According to BEEF-vdW, Nb₅Ga₃ (I4/mcm) has a unit-cell volume of 547.5 Å³ and a number of atoms in the cell of 32.
At the r2SCAN+rVV10 level, Hg₂MnTa₂Se₆ (C2/m) shows a unit-cell volume of 576.4 Å³ and a number of formula units Z of 2.
At the r2SCAN+rVV10 level, NaLiPuBr₆ (P3̄1c) shows a unit-cell volume of 535.1 Å³ and a number of atoms in the cell of 18.
At the DFT (r2SCAN) level, Hf4NbPd3 (P4/mmm) shows a unit-cell volume (Z = 1) of 148.2 Å³.
At the DFT-PBE level, ordered In₀.₇₅Ga₀.₂₅Sb (Cm) shows a unit-cell volume (16 atoms) of 557.5 Å³ and a volume per atom of 34.85 Å³.
At the DFT (r2SCAN) level, RuNi₂Cu₂ (Imm2) shows a unit-cell volume of 115.6 Å³ and a number of formula units Z of 2.
At the rVV10 level, C₂₈H₁₅N₅ (P1̄) shows a unit-cell volume of 979.9 Å³ and a number of atoms in the cell of 96.
According to DFT (r2SCAN), K₅Ni₃N₃ (P6̄2m) has a unit-cell volume (11 atoms) of 238.4 Å³ and a volume per atom of 21.67 Å³.
At the DFT (r2SCAN) level, Pm6TeO12 (R-3) shows a unit-cell volume (hexagonal axes, 57 atoms) of 851.6 Å³ and a volume per atom of 14.94 Å³.
At the DFT-PBEsol level, Mg2Zr6Co5Ru3 (Pm) shows a unit-cell volume of 247.7 Å³, a number of formula units Z of 1 and a volume per atom of 15.48 Å³.
According to DFT-PBEsol, BiAsTe (Pnma) has a unit-cell volume of 339.0 Å³ and a number of formula units Z of 4.
At the GFN1-xTB (tight binding) level, Ga₃AsP₂ (Cmc2₁) shows a unit-cell volume (24 atoms) of 550.6 Å³.
At the GFN1-xTB (tight binding) level, Ag3ClBr2 (P-3m1) shows a unit-cell volume (Z = 1) of 143.7 Å³.
At the MACE-MPA-0 (machine-learned potential) level, In₄Al₃Sb₄As₃ (R3m) shows a unit-cell volume (hexagonal axes) of 1275 Å³ and a number of atoms in the cell of 42.
According to hybrid DFT (HSE06), GdTlSe2 (R-3m) has a unit-cell volume (hexagonal axes, 12 atoms) of 357.6 Å³.
According to SevenNet-l3i5 (machine-learned potential), Hf₂WGa₂ (P4/mbm) has a unit-cell volume of 179.3 Å³ and a number of formula units Z of 2.
At the GFN1-xTB (tight binding) level, ordered Ge₀.₂Si₀.₈C (Cm) shows a unit-cell volume (20 atoms) of 229.2 Å³ and a volume per atom of 11.46 Å³.
According to MACE-MPA-0 (machine-learned potential), Cu₂SiSe₃ (Cmc2₁) has a unit-cell volume of 511.6 Å³, a number of formula units Z of 4 and a volume per atom of 21.32 Å³.
At the DFT (r2SCAN) level, Mn2AlPb (I4mm) shows a unit-cell volume (8 atoms) of 127.3 Å³.
At the DFT (r2SCAN) level, Ga₃Al₄Si₃As₆ (R3m) shows a unit-cell volume (hexagonal axes, Z = 3) of 1073 Å³.
At the MACE-MPA-0 (machine-learned potential) level, Cs2MnSe2 (Ibam) shows a unit-cell volume of 749.4 Å³ and a number of formula units Z of 4.
According to hybrid DFT (HSE06), BeNi3O4 (R3m) has a unit-cell volume (hexagonal axes, Z = 3) of 211.2 Å³.
At the r2SCAN+rVV10 level, AuGaGeSe₄ (I4̄) shows a unit-cell volume (14 atoms) of 341.7 Å³ and a volume per atom of 24.41 Å³.
According to DFT (r2SCAN), AgZn₂GaTe₄ (I4̄2m) has a unit-cell volume of 473.4 Å³ and a number of formula units Z of 2.